Ba2Ag2S3 (barium silver sulfide) [C2/m, no. 12] by r2SCAN+rVV10 => bulk over shear modulus 3.36, longitudinal sound speed 3.69 km/s, transverse sound speed 1.70 km/s, mean sound speed 1.92 km/s, Debye temperature 195 K, minimum lattice thermal conductivity 0.46 W/(m K)